DFT results

- tetragonal SnCuO2 (space group P4mm, #99): LDA (remark: doubtful: it relaxed to a cell whose proportions differ from the given one's by over 8%) conventional cell volume 54.56 Å³, number of formula units Z 1